* MgMo₃S₄ in P1̄, excess electron self-trapped as a small polaron: DFT-r2SCAN (remark: no self-trapped carrier was found) energy gain of the trapped state over the delocalized state 0.00 eV
* Ba₂YAlSe₅ in P1̄, excess electron self-trapped as a small polaron: r²SCAN+rVV10 (remark: no self-trapped carrier was found) energy gain of the trapped state over the delocalized state 0.00 eV
* CaTa2O(P4O13)(P2O7) in C2/m, self-trapped electron: DFT-r2SCAN energy gain of the trapped state over the delocalized state 0.63 eV, energy level below the conduction band minimum 1.55 eV, energy cost of the lattice distortion 0.92 eV, migration barrier 0.10 eV
* Cu₂CdSnSe₂S₂ in Fmm2, excess electron self-trapped as a small polaron: DFT-r2SCAN (remark: no self-trapped carrier was found) energy gain of the trapped state over the delocalized state 0.00 eV
* RbDyO₂ in R3̄m, excess electron self-trapped as a small polaron: DFT-r2SCAN (remark: no self-trapped carrier was found) energy gain of the trapped state over the delocalized state 0.00 eV
* pretulite (ScPO₄), small hole polaron: DFT-r2SCAN energy gain of the trapped state over the delocalized state 0.40 eV, level energy relative to the VBM (E − E_VBM) 1.37 eV, energy cost of the lattice distortion 0.97 eV, migration barrier 0.13 eV
* Sr₃In₂P₄ in Pnnm, excess electron self-trapped as a small polaron: r²SCAN+rVV10 (remark: no self-trapped carrier was found) energy gain of the trapped state over the delocalized state 0.00 eV
* Mg₆SnO₈ in Fm3̄m, excess electron self-trapped as a small polaron: DFT-r2SCAN (remark: The perfect crystal gains by a distortion that a defect or a carrier set off in another calculation, so it is probably unstable at 0 K, and these numbers are for the undistorted form; no self-trapped carrier was found) energy gain of the trapped state over the delocalized state 0.00 eV
* K₄B₁₀O₁₅(OH)₄ in C2/c, excess electron self-trapped as a small polaron: DFT-r2SCAN (remark: the carrier may be free) energy gain of the trapped state over the delocalized state 1.06 eV, energy level below the conduction band minimum 4.08 eV, energy cost of the lattice distortion 3.02 eV